| crystal | space group | case | method | remark | result |
|---|---|---|---|---|---|
| FeAl3 | P42/mnm, tetragonal | Si_Al, site 8j at 0.34 0.34 0.26, in the growth that favours it most | r2SCAN with HSE06 band edges | further charges may be stable | defect formation energy ΔH_D,q (q = +1, E_F = E_V) -0.30 eV; defect formation energy ΔH_D,q (q = 0, E_F = E_V) 0.35 eV |
| Na2BePH | P21/m | - | DFT-r2SCAN | - | mean Bader charge on sodium atoms 0.83 e; mean Bader charge on beryllium atoms 1.58 e; mean Bader charge on phosphorus atoms -2.35 e; mean Bader charge on hydrogen atoms -0.89 e |
| cubic InP(110)/cubic C(110) | - | - | r2SCAN+rVV10 with HSE06 band edges | - | valence band offset ΔE_v (positive if lower in C) -0.229 eV; conduction band offset ΔE_c (positive if lower in C) -4.15 eV |
| Tm5S7 | C2/m | - | r2SCAN+rVV10 | - | crystal density 6.89 g/cc; formation energy ΔE_cp relative to the most competing phases -8 meV per atom; density of states at the Fermi energy 0.11 per eV per atom |